Cd₄Mg₂Se₃Te₃ [#156], -0.8% uniaxial strain along [11-20]; r2SCAN meta-GGA (remark: doubtful: the differences between the cells may be largely numerical noise or rounding); electron effective mass: 0.15 electron masses
VInO₄ [#88]; r2SCAN meta-GGA; electron effective mass: 1.19 electron masses
zircon-type HfSiO₄, at 6 GPa; GLLB-SC (remark: doubtful); electron effective mass: 2.17 electron masses
calcite-type ScBO3 [R-3c], at 3 GPa; GGA-PBEsol; electron effective mass: 1.37 electron masses
GaAlHgS₄ [#82]; GGA-PBEsol; electron effective mass: 0.21 electron masses
cubic BAs [#216], +3% biaxial strain in the (001) plane, other dimensions held; GFN1-xTB (tight binding); electron effective mass: 0.39 electron masses
ordered Sc₀.₅In₀.₅N [#160]; PW91; electron effective mass: 0.21 electron masses
K₃SbS₃ [#160]; r2SCAN meta-GGA; electron effective mass: 1.09 electron masses
GaAlScN₃ [#156]; GGA-PBE; electron effective mass: 0.47 electron masses
zinc-blende CdTe, +1.5% biaxial strain in the (001) plane; SCAN; electron effective mass: 0.08 electron masses; vs measured: unstrained CdTe (F-43m): electron mass 0.11 m_e (298 K)
ordered W₀.₅Mo₀.₅S₂, 2D sheet; GLLB-SC; electron effective mass: 0.40 electron masses
rock-salt BaSe [Fm-3m], -0.5% uniaxial strain along [110]; PBEsol+SOC (remark: doubtful); electron effective mass: 0.38 electron masses
Ba2Bi2O2Se3 [C2/m]; GGA-PBE (remark: doubtful); electron effective mass: 0.35 electron masses
InAl₂N₃ [#164]; optB88-vdW; electron effective mass: 0.36 electron masses
B₂AsSb [#160], +3% uniaxial strain along [0001]; r2SCAN meta-GGA; electron effective mass: 0.31 electron masses
SnLiN [#166]; r2SCAN+rVV10; electron effective mass: 0.45 electron masses